First-principles data

DFT (r2SCAN) run on Sc₂Ti₄C₃ (space group C2/m, no. 12) finished: lowest optical phonon at the zone centre (negative if imaginary) = 172.2 cm⁻¹
DFT-PBEsol run on LaAgSb₂ (space group P4/nmm, no. 129) finished: lowest optical phonon at the zone centre (negative if imaginary) = 53.96 cm⁻¹
EAM (force field) run on TiAuAl (space group P6̄m2, no. 187) (remark: doubtful: it relaxed to a cell whose proportions differ from the given one's by over 8%) finished: lowest optical phonon at the zone centre (negative if imaginary) = -30.51 cm⁻¹
r2SCAN+rVV10 run on GeBi4Te7 (space group P-3m1), -3% biaxial strain in the (0001) plane, other dimensions held finished: lowest optical phonon at the zone centre (negative if imaginary) = 17.34 cm⁻¹
DFT (r2SCAN) run on BaFeO3 (space group Pm-3m), -1.5% biaxial strain in the (001) plane finished: lowest optical phonon at the zone centre (negative if imaginary) = -121.6 cm⁻¹
HISS run on ordered MgTe₀.₂₅Se₀.₇₅ (space group Pm3̄m, no. 221), +2% (111) biaxial strain finished: lowest optical phonon at the zone centre (negative if imaginary) = 56.08 cm⁻¹
DFT (r2SCAN) run on CdTl4Sb4Te (space group R3m) finished: lowest optical phonon at the zone centre (negative if imaginary) = 17.93 cm⁻¹
PET-MAD-S 1.6 (machine-learned potential) run on NiSn (space group P6₃/mmc, no. 194), under uniaxial strain of -1.5% in the [0001] direction finished: lowest optical phonon at the zone centre (negative if imaginary) = 136.2 cm⁻¹
DFT-PBEsol run on anti-ThCr2Si2-type La₂BiO₂, +1.6% (001) biaxial strain finished: lowest optical phonon at the zone centre (negative if imaginary) = 58.54 cm⁻¹
DFT-PBEsol run on Rh₂PdAuNi₄Ge₄ (space group I4mm, no. 107), (001)-plane biaxial strain: +1.6%, cell clamped out of plane finished: lowest optical phonon at the zone centre (negative if imaginary) = 59.37 cm⁻¹
PET-MAD-S 1.6 (machine-learned potential) run on MgAl₂GeN₄ (space group I4̄, no. 82) finished: lowest optical phonon at the zone centre (negative if imaginary) = 284.9 cm⁻¹
optPBE-vdW run on vanadium nitride (space group I4₁md, no. 109) finished: lowest optical phonon at the zone centre (negative if imaginary) = 285.1 cm⁻¹